Compound  Symmetry  Functional  Result
Ni$_{7}$Ta$_{3}$  P-1  DFT (r2SCAN)  tantalum 5d occupation number per atom 4.1; DOS-weighted average of E − E$_{F}$ over occupied Ta 5d states -3.18 eV; nickel 3d occupation number per atom 8.8; DOS-weighted average of E − E$_{F}$ over occupied Ni 3d states -2.42 eV
BiFr$_{3}$F$_{8}$  P6$_{3}$mc  DFT (r2SCAN)  bismuth 6s occupation number per atom 1.0; occupied Bi 6s band center relative to the valence band maximum -9.66 eV; bismuth 6p occupation number per atom 0.8; occupied Bi 6p band center relative to the valence band maximum -5.11 eV; fluorine 2p occupation number per atom 5.6; occupied F 2p band center relative to the valence band maximum -2.85 eV
DyNiSb2  P4/nmm  DFT (r2SCAN)  antimony 5p occupation number per atom 3.5; DOS-weighted average of E − E$_{F}$ over occupied Sb 5p states -3.40 eV
C$_{10}$H$_{6}$Cu$_{2}$N$_{4}$  C2/c  r2SCAN+rVV10  copper 3d occupation number per atom 9.6; occupied Cu 3d band center relative to the valence band maximum -1.17 eV; carbon 2p occupation number per atom 2.6; occupied C 2p band center relative to the valence band maximum -5.44 eV; nitrogen 2p occupation number per atom 3.5; occupied N 2p band center relative to the valence band maximum -5.00 eV
ScMn$_{2}$Sr$_{3}$O$_{9}$  P-3m1  r2SCAN+U  manganese 3d occupation number per atom 4.8; DOS-weighted average of E − E$_{F}$ over occupied Mn 3d states -3.81 eV; scandium 3d occupation number per atom 1.3; DOS-weighted average of E − E$_{F}$ over occupied Sc 3d states -2.88 eV; oxygen 2p occupation number per atom 5.1; DOS-weighted average of E − E$_{F}$ over occupied O 2p states -2.21 eV
C$_{5}$H$_{9}$NOS  P2$_{1}$/c  r2SCAN+rVV10  nitrogen 2p occupation number per atom 3.8; occupied N 2p band center relative to the valence band maximum -5.77 eV; sulfur 3p occupation number per atom 4.4; occupied S 3p band center relative to the valence band maximum -1.05 eV
EuPdH3  Pm-3m  DFT (r2SCAN)  hydrogen 1s occupation number per atom 1.1; DOS-weighted average of E − E$_{F}$ over occupied H 1s states -6.05 eV
NdPt4In  F-43m  DFT (r2SCAN)  indium 5p occupation number per atom 1.8; DOS-weighted average of E − E$_{F}$ over occupied In 5p states -4.13 eV
SnNi$_{5}$Mn$_{2}$  Pbam  DFT (r2SCAN)  tin 5p occupation number per atom 3.2; DOS-weighted average of E − E$_{F}$ over occupied Sn 5p states -4.54 eV
C$_{10}$H$_{18}$P$_{2}$Pb  C2/c  r2SCAN+rVV10  lead 6s occupation number per atom 1.9; occupied Pb 6s band center relative to the valence band maximum -6.84 eV; lead 6p occupation number per atom 1.7; occupied Pb 6p band center relative to the valence band maximum -1.63 eV; carbon 2p occupation number per atom 3.3; occupied C 2p band center relative to the valence band maximum -5.44 eV
Nb2CoAl3  P63/mmc  DFT (r2SCAN)  niobium 4d occupation number per atom 4.3; DOS-weighted average of E − E$_{F}$ over occupied Nb 4d states -1.89 eV; cobalt 3d occupation number per atom 7.9; DOS-weighted average of E − E$_{F}$ over occupied Co 3d states -1.93 eV; aluminum 3p occupation number per atom 2.3; DOS-weighted average of E − E$_{F}$ over occupied Al 3p states -3.56 eV
SrAgAu2Ga2  P-3m1  DFT (r2SCAN)  gallium 4p occupation number per atom 2.6; DOS-weighted average of E − E$_{F}$ over occupied Ga 4p states -3.02 eV